DFT (LDA) predicts that ScHf2N3 in No. 71 has a density of electronic states g(E) within roughly 0.2 eV on either side of the Fermi level of 0.253 states/eV per atom.
DFT-PBEsol gives Ti3Ir2Pt in P4/mmm a density of electronic states g(E) within roughly 0.2 eV on either side of the Fermi level of 1.001 states/eV per atom, a Voigt–Reuss–Hill shear modulus of 85.95 GPa, a polycrystalline Young's modulus (Hill) of 229.8 GPa, an elastic constant C11 of 370.6 GPa, an elastic constant C12 of 151.8 GPa and an elastic constant C13 of 177.9 GPa.
DFT (LDA) gives TiNbWAl in P4mm a density of electronic states g(E) within roughly 0.2 eV on either side of the Fermi level of 0.572 states/eV per atom and an average band velocity magnitude at E_F of 2.708 10⁵ m/s.
DFT (r2SCAN) predicts that Ta3Mo4 (0001) in No. 166 (19.5 Å thick film) has a density of electronic states g(E) within roughly 0.2 eV on either side of the Fermi level of 0.679 states/eV per atom.
DFT (LDA) predicts that TiPt5 in Cmmm has a density of electronic states g(E) within roughly 0.2 eV on either side of the Fermi level of 0.821 states/eV per atom.
DFT-PBEsol gives Mn5Pt in No. 189 (cell parameters taken from Mn5Ni) a density of electronic states g(E) within roughly 0.2 eV on either side of the Fermi level of 1.113 states/eV per atom, a Voigt–Reuss–Hill shear modulus of 197.9 GPa, a polycrystalline Young's modulus (Hill) of 515.8 GPa, an elastic constant C11 of 692.8 GPa, an elastic constant C12 of 354.6 GPa and an elastic constant C13 of 263.4 GPa.
vdW-DF3-opt2 gives Sr2AgAl (010) in No. 11 (11.6 Å thick film) a density of electronic states g(E) within roughly 0.2 eV on either side of the Fermi level of 0.741 states/eV per atom.
DFT-PBEsol gives α-ditantalum carbide in No. 164 a density of electronic states g(E) within roughly 0.2 eV on either side of the Fermi level of 0.237 states/eV per atom, an average band velocity magnitude at E_F of 4.457 10⁵ m/s, a Voigt–Reuss–Hill shear modulus of 148.2 GPa, a polycrystalline Young's modulus (Hill) of 376.3 GPa, an elastic constant C11 of 495.0 GPa and an elastic constant C12 of 168.8 GPa.